DFT results

We ran r2SCAN+U on the potassium chromium tin oxide KCr2SnO8 [#1] and found that its calculated min. direct gap is 0.58 eV and its calculated band gap with SOC is 0.55 eV.
When amorphous Ti91Si9 oxide is calculated with r2SCAN+rVV10 (remark: a learned potential made the glass; this method failed its lab check; its conductivities tend to be low), the AF thermal conductivity at 300 K is 1.14 W/m·K and the coefficient of thermal diffusivity at 300 K is 0.444 mm²/s.
When Mg3RhZn8 intermetallic [#160] is calculated with r²SCAN, the colour parameter L* is 86, the a* (CIELAB colour) is 0.00, the colour coordinate b* is 1 and the chroma in the CIE L*a*b* colour space is 1.
We ran r²SCAN on ScHfZn intermetallic [#107] and found that its reflectance trough wavelength is 460 nm and its reflectance at the dip minimum is 47 %.